Compound & Space group & Method & Remark & Result \\
\hline
ScZn3AlO6 & R3m & SevenNet-0 (machine-learned potential) & - & unit cell volume (hexagonal axes, Z = 3) 384.1 Å³; volume per atom 11.64 Å³ \\
CoZr$_{3}$Hf$_{3}$Sb$_{2}$ & #189 & SG4 & - & unit cell volume (9 atoms) 182.5 Å³ \\
cubic SnCaO$_{3}$ & - & LAK & - & unit cell volume (Z = 1) 65.55 Å³ \\
In$_{2}$Ba$_{3}$O$_{6}$ & #139 & PBEsol & - & conventional cell volume (Z = 2) 375.8 Å³ \\
BaNCOI & #62 & r2SCAN & - & unit cell volume (Z = 4) 477.0 Å³; volume per atom 23.85 Å³ \\
Ir$_{4}$BaSi$_{4}$ & #87 & SevenNet-l3i5 (machine-learned potential) & - & cell volume 320.8 Å³; number of atoms in the cell 18 \\
NiH$_{2}$ & #141 & r2SCAN & - & volume of the unit cell (12 atoms) 82.32 Å³ \\
H$_{6}$O$_{2}$NaAl$_{3}$F$_{12}$ & #194 & r2SCAN+rVV10 & - & unit-cell volume (Z = 2) 493.9 Å³ \\
Si$_{2}$PN & #10 & r2SCAN & - & unit cell volume (8 atoms) 131.0 Å³ \\
Ni$_{2}$Sc$_{5}$Y & #11 & PBE & - & unit-cell volume 344.8 Å³; number of atoms in the cell 16 \\
ZnMg$_{2}$O$_{3}$ & #129 & r2SCAN & - & volume of the unit cell (12 atoms) 113.2 Å³; volume per atom 9.430 Å³ \\
NaTl-type CdLi & - & PBEsol & - & unit cell volume 289.1 Å³; number of formula units Z 8 \\
RhIrSr$_{2}$N$_{2}$ & #47 & PBEsol & - & conventional cell volume (6 atoms) 108.1 Å³ \\
Ag$_{2}$GeS$_{3}$ & #44 & PET-MAD-S 1.6 (machine-learned potential) & - & unit cell volume 267.6 Å³; number of formula units Z 2 \\
Ca$_{2}$SF$_{2}$ & #164 & SevenNet-l3i5 (machine-learned potential) & - & volume of the conventional unit cell 88.44 Å³; number of atoms in the cell 5; volume per atom 17.69 Å³ \\
AlIn$_{2}$NAs$_{2}$ & #44 & SevenNet-0 (machine-learned potential) & doubtful: it relaxed to a cell whose proportions differ from the given one's by over 8% & conventional cell volume (12 atoms) 263.4 Å³ \\